Simulation summary

Crystal  Space group  System  Functional  γel [mJ/(mol K²)]
Ta2NbCN2  Pm, #6  +4.5% shear strain between [100] and [010]  PBEsol+DMFT  3.246
Y3NiAg2  P4/mmm, #123  -  PBEsol+DMFT  11.940
Ni7Sn  P-6m2, #187  -2.4% biaxial strain in the (0001) plane  PBEsol+DMFT  87.84
La2Pd2PNO2  P4mm, #99  -  PBEsol+DMFT  4.520